According to PET-OMat-S+D3(BJ) (machine-learned potential), orthorhombic ZnHgSTe (Pmm2) has a cell volume V of 107.3 Å³ and a number of formula units Z of 1.
According to PET-OMat-S (machine-learned potential), tetragonal Co₂MnPd (P4/nmm) has a cell volume V (Z = 2) of 99.99 Å³ and a volume per atom of 12.50 Å³.
At the r²SCAN level, cubic Y₁₂Ni₆Te (Im3̄) shows a cell volume V of 933.3 Å³ and a number of formula units Z of 2.
According to PET-MAD-S 1.6 (machine-learned potential), monoclinic Mg₂GaAl₂ (P2/m) (remark: doubtful) has a cell volume V of 92.41 Å³, a number of atoms in the cell of 5 and a volume per atom of 18.48 Å³.